Simulation summary

[r²SCAN] Li2SrSiO4 (P3121): bulk modulus B = 96 GPa
[r2SCAN with HSE06 band edges] BeGeAs2 (I-42d), O on As's site: zero-phonon energy for electron capture at a centre of charge 0 = 0.72 eV, relaxation energy E_rel (electron capture, initial charge 0) = 0.39 eV, mean phonon energy ħω for electron capture at q = 0 = 27 meV, lower limit on the Huang–Rhys factor for electron capture by a center of charge 0 = 14.7, classical activation energy for non-radiative electron capture by a centre of charge 0 = 0.07 eV
[r²SCAN] SrLa3Mg4 (Pmmm): bare conduction-electron plasma energy E_p = 2.41 eV, minimum Drude plasma frequency over polarization directions = 2.24 eV, lowest plasmon energy = 10.14 eV, plasmonic FOM (−Re ε/Im ε) at 633 nm = 0.40, solar absorptance α_s (opaque) = 40 %, visible light transmission (VLT) through a 10 nm film = 31 %
[r²SCAN] TiAu3Al (Pm-3m): N(E_F) including spin-orbit coupling = 0.59 per eV per atom
[HSE] In2Ga5P4As3 (Cm): calculated E_g = 1.45 eV
[r2SCAN+rVV10] Hg2ZnO3 (Cc): magnetic moment per atom = 0.00 Bohr magnetons per atom
[r²SCAN] Au3Hf2 (I4/mmm, No. 139): Hf 5d orbital occupancy per atom = 3.1, Hf 5d-band center vs. E_F (occupied states) = -2.98 eV, Au 5d orbital occupancy per atom = 9.5, Au 5d-band center vs. E_F (occupied states) = -5.49 eV
[r2SCAN+rVV10] wurtzite HgS (P63mc): reflectance at 450 nm = 27 %, reflectance at 550 nm = 25 %, reflectance at 633 nm = 24 %, reflectance at 650 nm = 24 %
[PET-OMAD-S (machine-learned potential)] Al7As2Sb5 (R3m, No. 160): lowest zone-centre optic mode frequency (negative when imaginary) = 30.97 1/cm
[HSE] KLiPu2S4 (Cmcm, No. 63): calculated E_g = 1.14 eV
[r2SCAN+rVV10 with HSE06 band edges] P2/c InNbO4(010) on P41212 SiO2(001): barrier height for holes going from InNbO4 to SiO2 = 0.24 eV, barrier height for electrons going from SiO2 to InNbO4 = -2.44 eV
[r2SCAN+rVV10] C14H12O4 (P-1, No. 2): elastic shear modulus = 7.0 GPa, E = 18.8 GPa, Poisson's ratio = 0.34, ρ = 1.50 g cm⁻³, bulk modulus = 15.0 GPa, universal elastic anisotropy (A_U) = 8.7
[HSE] AsCdIn3Te4 (P1, No. 1): cell volume per atom = 34.5 Å³ per atom
[r2SCAN+rVV10 shifted to the HSE06 gap] Cl6InK2Rb (R3, No. 146): direct absorption edge (α = 1 μm⁻¹) = 5.49 eV, calculated onset energy in excess of the band gap E_g = 0.16 eV, direct absorption edge (α = 10 μm⁻¹) = 5.71 eV, linear absorption coefficient (direct transitions, 589 nm) = 0.00 per μm, ideal solar cell efficiency for a 0.5 μm thick absorber with direct absorption only = 0.0 %
[r2SCAN with HSE06 band edges] CuSe2Y (P2/m, No. 10), Zr_Y, 1f (0, 0.5, 0.5), growth limit minimizing the defect's ΔH_f: formation energy in the +1 charge state with the Fermi level at the valence band maximum = -0.32 eV, formation energy in the 0 charge state with the Fermi level at the valence band maximum = 1.14 eV, formation energy in the -1 charge state with the Fermi level at the valence band maximum = 3.00 eV
[PBEsol on HSE06 bands + SOC] CdTe, holes: carrier drift mobility (300 K) = 110 cm²/Vs, weighted mobility μ_w at 300 K = 77 cm²/Vs, D(300 K) = 2.8 cm²/s, transport relaxation time τ at 300 K = 33 fs, percent of resistivity from LA and TA phonons (rounded to the nearest 5%) = 10, transport effective mass at 300 K = 0.53 m_0